Computed values

r2SCAN run on Sr2LaPtO6 [Fm-3m] finished: states at Fermi level with spin-orbit coupling = 0.47 per eV per atom